Calculations on electron transport in Y3IrO6 (space group R-3, rhombohedral) with HSE06 + spin-orbit coupling (remark: The electrons are so heavy that they may hop rather than move in bands, which the calculation assumes) yield a S at carrier concentration 1e+18 cm⁻³ and T = 900 K of -827 μV/K, a S at carrier concentration 1e+19 cm⁻³ and T = 900 K of -629 μV/K, a S at carrier concentration 1e+20 cm⁻³ and T = 900 K of -430 μV/K and a S at carrier concentration 1e+21 cm⁻³ and T = 900 K of -230 μV/K. Calculations on holes in Rb2H7P3O9 (space group P-1) with HSE06 + spin-orbit coupling (remark: The holes are so heavy that they may hop rather than move in bands, which the calculation assumes) yield a S at carrier concentration 1e+18 cm⁻³ and T = 900 K of 837 μV/K, a S at carrier concentration 1e+19 cm⁻³ and T = 900 K of 639 μV/K, a S at carrier concentration 1e+20 cm⁻³ and T = 900 K of 440 μV/K and a S at carrier concentration 1e+21 cm⁻³ and T = 900 K of 240 μV/K. Calculations on free holes in K2CuTaSe4 (space group Fddd, orthorhombic) with HSE06 + spin-orbit coupling yield a S at carrier concentration 1e+18 cm⁻³ and T = 900 K of 774 μV/K, a S at carrier concentration 1e+19 cm⁻³ and T = 900 K of 575 μV/K, a S at carrier concentration 1e+20 cm⁻³ and T = 900 K of 378 μV/K and a S at carrier concentration 1e+21 cm⁻³ and T = 900 K of 190 μV/K. With r2SCAN + spin-orbit coupling, we obtain for holes in SrIr2Ge2 (space group I4/mmm) (remark: The undoped crystal's own electrons and holes change the coefficient by 10 μV/K or more up to 10²¹ per cm³ at 300 K, up to 10²¹ at 600 K and up to 10²¹ at 900 K, and the second set's often at heavier doping and lower temperature too. Those values, of which some even have their sign reversed, hang on the overlap, and on giving electrons and holes the same relaxation time. HSE06 gives these bands no gap) a S at carrier concentration 1e+18 cm⁻³ and T = 900 K of -2 μV/K, a S at carrier concentration 1e+19 cm⁻³ and T = 900 K of -2 μV/K, a S at carrier concentration 1e+20 cm⁻³ and T = 900 K of -2 μV/K and a S at carrier concentration 1e+21 cm⁻³ and T = 900 K of -2 μV/K.